OFR2 gives ZrNiGe (space group P4/nmm) a unit cell volume of 93.33 Å³ and a number of atoms in the cell of 6. r²SCAN gives RhNiAs (space group P4/nmm, no. 129) a unit cell volume (6 atoms) of 78.72 Å³.